DFT results

With DFT (r2SCAN), we obtain for ScTiAs (space group No. 129) an absolute value of the nuclear quadrupole coupling constant of titanium of 8.16 MHz, a max. NQR freq. (Ti) of 1.75 MHz, an EFG tensor eigenvalue Vzz for As of 0.69 ×10²¹ V/m², an electric field gradient asymmetry η at the arsenic nucleus of 0.10, an absolute value of the nuclear quadrupole coupling constant of arsenic of 5.22 MHz and a max. NQR freq. (As) of 2.61 MHz. With r²SCAN+rVV10, we obtain for CsHgAsS3 (space group No. 14) an absolute value of the nuclear quadrupole coupling constant of arsenic of 147 MHz and a max. NQR freq. (As) of 74.9 MHz. Calculations on LaFe9Al2 (space group No. 127) with DFT (r2SCAN) yield an absolute value of the nuclear quadrupole coupling constant of aluminum of 1.43 MHz and a max. NQR freq. (Al) of 0.421 MHz. With DFT (r2SCAN), we obtain for ScPd2AgAl2 (space group No. 164) an absolute value of the nuclear quadrupole coupling constant of palladium of 82.4 MHz, a max. NQR freq. (Pd) of 24.7 MHz, an EFG tensor eigenvalue Vzz for Al of 2.45 ×10²¹ V/m², an electric field gradient asymmetry η at the aluminum nucleus of 0.00, an absolute value of the nuclear quadrupole coupling constant of aluminum of 8.68 MHz and a max. NQR freq. (Al) of 2.60 MHz. With DFT (r2SCAN), we obtain for Sr3Cu4Sn4 (space group No. 217) an absolute value of the nuclear quadrupole coupling constant of copper of 0.498 MHz, a max. NQR freq. (Cu) of 0.249 MHz, an EFG tensor eigenvalue Vzz for Sn of -3.13 ×10²¹ V/m² and an electric field gradient asymmetry η at the tin nucleus of 0.00. Calculations on KV2(P2O7)2 (space group P-1) with r²SCAN+U yield an absolute value of the nuclear quadrupole coupling constant of vanadium of 8.32 MHz and a max. NQR freq. (V) of 1.66 MHz. Calculations on RbSc(SeO3)2 (space group P63mc) with DFT (r2SCAN) yield an absolute value of the nuclear quadrupole coupling constant of scandium of 8.41 MHz and a max. NQR freq. (Sc) of 1.80 MHz. Calculations on Sc2TiNbN4 (space group No. 10) with DFT (r2SCAN) yield an absolute value of the nuclear quadrupole coupling constant of niobium of 14.6 MHz and a max. NQR freq. (Nb) of 2.27 MHz. With DFT (r2SCAN), we obtain for CuAu3Ga2 (space group No. 59) an absolute value of the nuclear quadrupole coupling constant of gallium of 27.4 MHz and a max. NQR freq. (Ga) of 13.7 MHz. With DFT (r2SCAN), we obtain for MnAu8Zn2 (space group No. 12) an absolute value of the nuclear quadrupole coupling constant of zinc of 5.84 MHz and a max. NQR freq. (Zn) of 1.64 MHz. With DFT (r2SCAN), we obtain for BaTa2As2 (space group No. 139) an absolute value of the nuclear quadrupole coupling constant of tantalum of 1531 MHz, a max. NQR freq. (Ta) of 328 MHz, an EFG tensor eigenvalue Vzz for As of 1.35 ×10²¹ V/m², an electric field gradient asymmetry η at the arsenic nucleus of 0.00, an absolute value of the nuclear quadrupole coupling constant of arsenic of 10.1 MHz and a max. NQR freq. (As) of 5.06 MHz. Calculations on CaCoSn2 (space group No. 63) with DFT (r2SCAN) yield an absolute value of the nuclear quadrupole coupling constant of cobalt of 42.0 MHz, a max. NQR freq. (Co) of 8.75 MHz, an EFG tensor eigenvalue Vzz for Sn of 14.9 ×10²¹ V/m² and an electric field gradient asymmetry η at the tin nucleus of 0.29. With DFT (r2SCAN), we obtain for AgSiBO4 (space group I-4) an absolute value of the nuclear quadrupole coupling constant of boron of 0.017 MHz, a max. NQR freq. (B) of 0.009 MHz, an EFG tensor eigenvalue Vzz for O of 9.58 ×10²¹ V/m², an electric field gradient asymmetry η at the oxygen nucleus of 0.38, an absolute value of the nuclear quadrupole coupling constant of oxygen of 5.93 MHz and a max. NQR freq. (O) of 1.73 MHz. With DFT (r2SCAN), we obtain for Ti3Cu2In2 (space group Cmmm) an absolute value of the nuclear quadrupole coupling constant of indium of 199 MHz and a max. NQR freq. (In) of 31.3 MHz. With r²SCAN+rVV10, we obtain for In3AsSe2S (space group No. 31) an absolute value of the nuclear quadrupole coupling constant of sulfur of 14.8 MHz and a max. NQR freq. (S) of 7.42 MHz. With DFT (r2SCAN), we obtain for NiPt12Cu6 (space group No. 148) an absolute value of the nuclear quadrupole coupling constant of copper of 4.59 MHz and a max. NQR freq. (Cu) of 2.54 MHz. With DFT (r2SCAN), we obtain for ScCoRu (space group Imma) an absolute value of the nuclear quadrupole coupling constant of cobalt of 17.0 MHz, a max. NQR freq. (Co) of 3.33 MHz, an EFG tensor eigenvalue Vzz for Ru of -2.02 ×10²¹ V/m², an electric field gradient asymmetry η at the ruthenium nucleus of 0.95, an absolute value of the nuclear quadrupole coupling constant of ruthenium of 22.5 MHz and a max. NQR freq. (Ru) of 6.00 MHz. Calculations on Mg2Cu2Ga (space group No. 71) with DFT (r2SCAN) yield an absolute value of the nuclear quadrupole coupling constant of copper of 26.6 MHz, a max. NQR freq. (Cu) of 14.9 MHz, an EFG tensor eigenvalue Vzz for Ga of 11.9 ×10²¹ V/m², an electric field gradient asymmetry η at the gallium nucleus of 0.49, an absolute value of the nuclear quadrupole coupling constant of gallium of 49.2 MHz and a max. NQR freq. (Ga) of 25.6 MHz. Calculations on VCo2B4 (space group Immm) with DFT (r2SCAN) yield an absolute value of the nuclear quadrupole coupling constant of cobalt of 12.8 MHz and a max. NQR freq. (Co) of 2.70 MHz. With r²SCAN+rVV10, we obtain for Sr2SnBiN (space group No. 123) an absolute value of the nuclear quadrupole coupling constant of nitrogen of 3.62 MHz and a max. NQR freq. (N) of 2.72 MHz. Calculations on TlCdMnCl5 (space group No. 15) with r²SCAN+U+rVV10 yield an absolute value of the nuclear quadrupole coupling constant of manganese of 15.1 MHz and a max. NQR freq. (Mn) of 4.10 MHz. Calculations on Ca2MgAu4Sn3 (space group No. 115) with DFT (r2SCAN) yield an absolute value of the nuclear quadrupole coupling constant of magnesium of 1.01 MHz and a max. NQR freq. (Mg) of 0.304 MHz. Calculations on Ca2LaRuC4 (space group No. 12) with DFT (r2SCAN) yield an absolute value of the nuclear quadrupole coupling constant of lanthanum of 126 MHz, a max. NQR freq. (La) of 26.0 MHz, an EFG tensor eigenvalue Vzz for Ru of -22.8 ×10²¹ V/m², an electric field gradient asymmetry η at the ruthenium nucleus of 0.11, an absolute value of the nuclear quadrupole coupling constant of ruthenium of 254 MHz and a max. NQR freq. (Ru) of 76.0 MHz. With r²SCAN+rVV10, we obtain for TlAgGeSe3 (space group No. 11) an absolute value of the nuclear quadrupole coupling constant of germanium of 25.0 MHz and a max. NQR freq. (Ge) of 3.93 MHz. Calculations on NiPu2ZrS5 (space group No. 36) with DFT (r2SCAN) yield an absolute value of the nuclear quadrupole coupling constant of zirconium of 17.1 MHz and a max. NQR freq. (Zr) of 4.69 MHz. Calculations on BaPdZn2Ga (space group No. 44) with DFT (r2SCAN) yield an absolute value of the nuclear quadrupole coupling constant of palladium of 113 MHz, a max. NQR freq. (Pd) of 33.9 MHz, an EFG tensor eigenvalue Vzz for Ga of 3.16 ×10²¹ V/m², an electric field gradient asymmetry η at the gallium nucleus of 0.54, an absolute value of the nuclear quadrupole coupling constant of gallium of 13.1 MHz and a max. NQR freq. (Ga) of 6.85 MHz. With DFT (r2SCAN), we obtain for LaAlSn (space group No. 109) an absolute value of the nuclear quadrupole coupling constant of aluminum of 2.35 MHz, a max. NQR freq. (Al) of 0.699 MHz, an EFG tensor eigenvalue Vzz for Sn of -5.35 ×10²¹ V/m² and an electric field gradient asymmetry η at the tin nucleus of 0.16. With DFT (r2SCAN), we obtain for La3Mg3IrPd2 (space group No. 189) an absolute value of the nuclear quadrupole coupling constant of magnesium of 5.03 MHz, a max. NQR freq. (Mg) of 1.50 MHz, an EFG tensor eigenvalue Vzz for Pd of 8.73 ×10²¹ V/m², an electric field gradient asymmetry η at the palladium nucleus of 0.00, an absolute value of the nuclear quadrupole coupling constant of palladium of 139 MHz and a max. NQR freq. (Pd) of 41.8 MHz. Calculations on KLiAg2Cl4 (space group No. 23) with r²SCAN+rVV10 yield an absolute value of the nuclear quadrupole coupling constant of chlorine of 17.3 MHz and a max. NQR freq. (Cl) of 8.74 MHz. With DFT (r2SCAN), we obtain for barium cuprate (BaCuO2) (space group No. 63) an absolute value of the nuclear quadrupole coupling constant of copper of 19.5 MHz and a max. NQR freq. (Cu) of 11.2 MHz. Calculations on Ti2NbZn (space group P4/mmm) with DFT (r2SCAN) yield an absolute value of the nuclear quadrupole coupling constant of niobium of 37.0 MHz, a max. NQR freq. (Nb) of 6.17 MHz, an EFG tensor eigenvalue Vzz for Zn of -4.94 ×10²¹ V/m², an electric field gradient asymmetry η at the zinc nucleus of 0.00, an absolute value of the nuclear quadrupole coupling constant of zinc of 14.6 MHz and a max. NQR freq. (Zn) of 4.37 MHz. With r²SCAN+U, we obtain for Ba2MnSi2O7 (space group C2/c) an absolute value of the nuclear quadrupole coupling constant of manganese of 35.2 MHz, a max. NQR freq. (Mn) of 10.3 MHz, an EFG tensor eigenvalue Vzz for Si of 3.37 ×10²¹ V/m² and an electric field gradient asymmetry η at the silicon nucleus of 0.64.